Q: What does r2SCAN+rVV10 give for Mn₅Be₄Ga₃ (P4/mmm, tetragonal)?
A: The unit cell volume (12 atoms) is 135.7 Å³.

Q: What does r²SCAN give for PaBO₄ (I4₁/amd, tetragonal)?
A: The unit-cell volume (24 atoms) is 262.8 Å³.

Q: What does PET-OMAD-S (machine-learned potential) give for SrAu₅ (P6/mmm, hexagonal)?
A: The volume of the conventional unit cell is 123.8 Å³, the number of formula units Z is 1 and the volume per atom is 20.63 Å³.

Q: What does PBEsol give for BaTiNb₂O₈ (C2/m, monoclinic)?
A: The unit cell volume (Z = 2) is 395.3 Å³ and the volume per atom is 16.47 Å³.

Task: estimate the r²SCAN result for Ti₂ZnN MAX phase.
Answer: cell volume V 104.0 Å³, number of atoms in the cell 8 and volume per atom 13.00 Å³

Q: What does PBE give for SrLaGaO₄ (I4mm, tetragonal)?
A: The unit-cell volume is 193.3 Å³, the number of formula units Z is 2 and the volume per atom is 13.80 Å³.

Task: estimate the PET-OMAD-S (machine-learned potential) result for Rb₂SiH₆ (Fm3̄m, cubic).
Answer: unit cell volume (Z = 4) 512.4 Å³

Task: estimate the PBE+D3(BJ) result for TaAsBr (R3m).
Answer: unit cell volume (hexagonal axes) 194.0 Å³ and number of formula units Z 3

Task: estimate the SevenNet-0 (machine-learned potential) result for Mn₅CuGe₂ (Amm2, orthorhombic) (remark: doubtful: it relaxed to a cell whose proportions differ from the given one's by over 8%).
Answer: unit-cell volume (Z = 2) 198.3 Å³

Task: estimate the PBEsol result for FrRb₂TaO₄ (I4̄2m, tetragonal).
Answer: unit cell volume 373.8 Å³, number of atoms in the cell 16 and volume per atom 23.36 Å³

Q: What does r²SCAN give for Cu₂Ti₂O₅ (P1̄, triclinic)?
A: The unit cell volume is 830.2 Å³, the number of atoms in the cell is 72 and the volume per atom is 11.53 Å³.

Task: estimate the PET-OMAD-S (machine-learned potential) result for LaYSc₂O₆ (P6̄m2, hexagonal).
Answer: unit cell volume 283.4 Å³ and number of formula units Z 2